Calculated properties

diffusion Monte Carlo on cohesion (with LDA's fixed nodes) gives Na2Ca3Al2F14 (I2_13) an E_coh (DMC) of 5.226 eV per atom.